* Ruddlesden-Popper TiSr2O4 (I4/mmm), gap: HSE06, wavelength: 589, thickness: 500: an independent-particle absorption spectrum (r²SCAN, shifted to HSE06's gap) computed height of the onset of absorption above the band gap 0.32 eV, refractive index at 589 nm 2.11, birefringence at 589 nm 0.032